crystal & space group & functional & remark & result \\
\hline
Co3Sn2S2 & R-3m & DFT-PBEsol & - & unit cell volume (hexagonal axes) 314.6 Å³; number of atoms in the cell 21 \\
Zr3SnO8 & P-43m & DFT (r2SCAN) & - & conventional cell volume 134.9 Å³; number of atoms in the cell 12 \\
IrAgK2Cl6 & P-3m1, No. 164 & SOGGA11 & - & unit cell volume (10 atoms) 336.9 Å³ \\
Al$_3$AsSb$_2$ & Imm2, orthorhombic & DFT (r2SCAN) & - & unit cell volume (12 atoms) 326.0 Å³ \\
potassium vanadium fluoride (KVF$_3$) & I4/mcm, tetragonal & r2SCAN+U & - & unit cell volume (Z = 4) 281.8 Å³ \\
Al$_4$Ga$_2$AsP$_5$ & P3m1, trigonal & DFT-PBEsol & - & volume of the unit cell (Z = 1) 248.9 Å³; volume per atom 20.74 Å³ \\
InSiSe3 & R-3 & r2SCAN+rVV10 & - & conventional cell volume (hexagonal axes, Z = 6) 748.8 Å³ \\
rubidium strontium iridium hydride (RbSrIrH$_6$) & F$\bar{4}$3m, cubic & DFT-PBEsol & - & unit cell volume (36 atoms) 483.5 Å³ \\
TiRu$_2$PtAl$_2$ intermetallic & Cmmm, orthorhombic & PET-OMAD-S (machine-learned potential) & - & conventional cell volume 165.0 Å³; number of atoms in the cell 12 \\
LuCuSn intermetallic & P6$_3$mc, hexagonal & r2SCAN+SOC & - & unit cell volume (Z = 2) 122.1 Å³ \\
L10 PdFe & P4/mmm, tetragonal & MACE-MPA-0 (machine-learned potential) & - & unit cell volume 28.05 Å³; number of atoms in the cell 2 \\
VIr$_3$ intermetallic & Pm$\bar{3}$m, cubic & PET-MAD-S 1.6 (machine-learned potential) & - & unit cell volume 55.46 Å³; number of atoms in the cell 4 \\
strontium europium bismuth oxide (Sr$_2$EuBiO$_6$) & R$\bar{3}$, rhombohedral & DFT (r2SCAN) & - & cell volume (hexagonal axes, 30 atoms) 460.2 Å³ \\
NbTaCN & Cm, monoclinic & DFT-PBE & - & unit cell volume 89.87 Å³; number of formula units Z 2 \\
Ca4Pd3Ga & Pmm2 & DFT (r2SCAN) & - & unit cell volume 194.1 Å³; number of atoms in the cell 8 \\
orthorhombic SiSe2 & Ibam & DFT (r2SCAN) & - & conventional cell volume 366.5 Å³; number of formula units Z 4 \\
rock-salt YSe & Fm-3m & M06-SX & - & cell volume V (8 atoms) 190.4 Å³; volume per atom 23.80 Å³ \\
Hg2Cd3Se3Te2 & R3m & Stillinger-Weber (force field) & - & cell volume V (hexagonal axes) 905.3 Å³; number of formula units Z 3 \\
orthorhombic Ta$_2$ZnO$_6$ & - & r2SCANh & - & conventional cell volume (Z = 4) 405.0 Å³; volume per atom 11.25 Å³ \\
Hf4Mo & R-3m & hybrid DFT (HSE06) & - & conventional cell volume (hexagonal axes) 312.4 Å³; number of formula units Z 3 \\
Nb$_2$TiBa$_2$LiCsO$_{10}$ & P4/nmm, tetragonal & DFT (r2SCAN) & - & unit cell volume 469.9 Å³; number of formula units Z 2; volume per atom 13.82 Å³ \\
H$_2$SCl$_2$O$_4$ & Cm, monoclinic & PBE+D3 & - & unit cell volume 274.9 Å³; number of atoms in the cell 18 \\
potassium platinum arsenide (K$_4$PtAs$_2$) & R$\bar{3}$m, rhombohedral & r2SCAN+rVV10 & - & unit cell volume (hexagonal axes) 733.5 Å³; number of atoms in the cell 21 \\
Tl$_2$GeBr$_6$ & Fm$\bar{3}$m, cubic & HSE06+D3 & - & unit cell volume 1069 Å³; number of formula units Z 4 \\
PdSeBr$_2$ & P$\bar{1}$, triclinic & r2SCAN+rVV10 & - & unit cell volume 203.3 Å³; number of formula units Z 2 \\
MgHg(CO3)2 & R-3 & DFT (r2SCAN) & - & unit cell volume (hexagonal axes, 30 atoms) 319.5 Å³ \\
Ca$_2$MgZn$_4$Ga$_3$ intermetallic & P$\bar{4}$m2, tetragonal & DFT (r2SCAN) & - & cell volume (Z = 1) 194.8 Å³ \\
Ag$_2$AuIn intermetallic & P4/mmm, tetragonal & MACE-MPA-0 (machine-learned potential) & - & cell volume (Z = 1) 75.84 Å³ \\
PbZrO3 & Pnma & MACE-MPA-0 (machine-learned potential) & doubtful & cell volume 292.6 Å³; number of formula units Z 4 \\
CrP$_3$O$_9$ & Cc, monoclinic & PBE+U & - & unit cell volume 734.8 Å³; number of formula units Z 4; volume per atom 14.13 Å³ \\
HfGeO$_4$ & P2/c, monoclinic & DFT-PBE & doubtful & unit cell volume (Z = 2) 128.2 Å³; volume per atom 10.68 Å³ \\
WIrCuAl$_3$ intermetallic & P2/m, monoclinic & DFT-PBEsol & - & cell volume 102.0 Å³; number of formula units Z 1 \\